We ran GFN1-xTB (tight binding) on Cl substituting for Se in a sheet of MoSSe (1 in 12) and found that its calculated largest eigenvalue gap in the neighborhood of the Fermi level is 1.046 eV and its calculated HOMO-LUMO energy gap ΔE_HL is 0.000 eV.